First-principles data

C15 Co2Ta (Fd-3m, No. 227) by OFR2 → volume of the unit cell (Z = 8) 294.2 Å³, volume per atom 12.26 Å³
ZrRh3Ge2 (P63/mmc) by r²SCAN → volume of the conventional unit cell (Z = 2) 183.5 Å³
HfTi3Si4 (Pmmm, No. 47) by GGA-PBE → unit cell volume 123.8 Å³, number of formula units Z 1
Ti3AlC2 (P63/mmc) by PET-OMat-S (machine-learned potential) → unit cell volume 153.3 Å³, number of formula units Z 2, volume per atom 12.77 Å³
NiCoSc4Mg4 (Cmmm, No. 65) by SOGGA11 → unit-cell volume 432.9 Å³, number of formula units Z 2
In2HgCa (Cmcm, No. 63) by r²SCAN → unit cell volume (16 atoms) 416.6 Å³
K2ZnGeCl6 (R3) by r2SCAN+SOC → unit cell volume (hexagonal axes, 30 atoms) 955.6 Å³
TiTaSi (P-62m, No. 189) by r2SCAN+rVV10 → volume of the conventional unit cell (9 atoms) 139.9 Å³
FeZnF4 (Cmmm, No. 65) by r2SCAN+U → volume of the conventional unit cell 142.6 Å³, number of atoms in the cell 12
AlRuBa2O6 (Fm-3m, No. 225) by MACE-MPA-0 (machine-learned potential) (remark: not the ground state) → volume of the conventional unit cell 508.9 Å³, number of atoms in the cell 40
WBa2O3F4 (Cc, No. 9) by r²SCAN → cell volume (40 atoms) 629.6 Å³, volume per atom 15.74 Å³
Zr8PtP4Se8 (R-3m, No. 166) by r²SCAN → volume of the conventional unit cell (hexagonal axes) 1351 Å³, number of atoms in the cell 63